crystal & symmetry & theory & result \\
\hline
Sr2Sb & P4/nmm & HSE06 & max. abs. magnetic moment per Sr atom (within atomic spheres) 0.22 μ_B \\
InWOF$_2$ & P4/mmm, no. 123 & HSE06 & max. abs. magnetic moment per W atom (within atomic spheres) 1.33 μ_B \\
KZrTe$_2$ & R3m, no. 160 & HSE06 & max. abs. magnetic moment per Zr atom (within atomic spheres) 0.45 μ_B \\
In$_2$Cr$_2$F$_7$ & Cmmm, no. 65 & HSE06 & max. abs. magnetic moment per Cr atom (within atomic spheres) 3.23 μ_B \\
AgFeCl$_5$ & C2/c, no. 15 & HSE06 & max. abs. magnetic moment per Fe atom (within atomic spheres) 3.90 μ_B; max. abs. magnetic moment per Ag atom (within atomic spheres) 0.32 μ_B; max. abs. magnetic moment per Cl atom (within atomic spheres) 0.17 μ_B \\
CoFe2(AsO4)2(OH)2·4H2O & P21/c & HSE06 & max. abs. magnetic moment per Fe atom (within atomic spheres) 4.06 μ_B; max. abs. magnetic moment per Co atom (within atomic spheres) 2.63 μ_B \\
Cs$_2$NaTiF$_6$ & C2/m, no. 12 & HSE06 & max. abs. magnetic moment per Ti atom (within atomic spheres) 0.73 μ_B \\
LiBa$_2$OsN$_4$ & P2$_1$/m, no. 11 & HSE06 & max. abs. magnetic moment per Os atom (within atomic spheres) 0.27 μ_B \\